DFT results

[HSE] K5Ni2O4F (space group I4/mmm): frequency of the strongest Raman line in HSE06 = 166 cm⁻¹, scattering efficiency of the strongest Raman line above 50 cm⁻¹ in HSE06 = 71.7 10⁻⁹ per cm and steradian, scattering efficiency of all the Raman lines above 50 cm⁻¹, longitudinal ones aside, in HSE06 = 173.0 10⁻⁹ per cm and steradian, share of the strongest Raman line in the spectrum's area, in HSE06 = 41 %, highest vibration at Γ, without the longitudinal shift, in HSE06 = 909 cm⁻¹